{"compound": "AgGaS2O8", "space_group": "C2/m, #12", "method": "hybrid DFT (HSE06)", "unit cell volume (24 atoms) [Å³]": 313.7}
{"compound": "Ga3NSb2", "space_group": "P3m1, #156", "method": "PET-OMAD-S (machine-learned potential)", "unit cell volume (Z = 1) [Å³]": 134.2}
{"compound": "PdCoPt2", "space_group": "P4/mmm, #123", "method": "PET-OMat-S (machine-learned potential)", "unit cell volume [Å³]": 58.10, "number of atoms in the cell": 4, "volume per atom [Å³]": 14.53}
{"compound": "alpha-iron tetraphosphide", "method": "r2SCAN0", "unit cell volume [Å³]": 428.7, "number of atoms in the cell": 30}
{"compound": "Re2SSeTe2", "space_group": "P3m1, #156", "method": "r2SCAN+D3(BJ)", "unit cell volume [Å³]": 133.7, "number of formula units Z": 1}
{"compound": "Pb2HfNbO6", "space_group": "P4/mmm, #123", "method": "optB88-vdW", "unit cell volume (Z = 1) [Å³]": 139.5, "volume per atom [Å³]": 13.95}
{"compound": "PbBi2ZrO6", "space_group": "R3, #146", "method": "DFT (r2SCAN)", "unit cell volume (hexagonal axes) [Å³]": 475.0, "number of formula units Z": 3}
{"compound": "Bi2GeTe4", "space_group": "R-3m, #166", "method": "DFT-PBEsol", "unit cell volume (hexagonal axes) [Å³]": 657.9, "number of atoms in the cell": 21, "volume per atom [Å³]": 31.33}
{"compound": "NbAl5", "space_group": "P6322", "method": "DFT-PBE", "unit cell volume [Å³]": 196.6, "number of formula units Z": 2, "volume per atom [Å³]": 16.38}
{"compound": "AcPd4Au", "space_group": "Cmmm, #65", "method": "DFT (r2SCAN)", "unit cell volume (Z = 2) [Å³]": 233.6, "volume per atom [Å³]": 19.47}
{"compound": "OsO3 (osmium trioxide)", "space_group": "Pm-3m, #221", "method": "DFT (r2SCAN)", "unit cell volume (Z = 1) [Å³]": 51.86}
{"compound": "half-Heusler ScNiBi", "method": "DFT (r2SCAN)", "unit cell volume [Å³]": 239.5, "number of formula units Z": 4}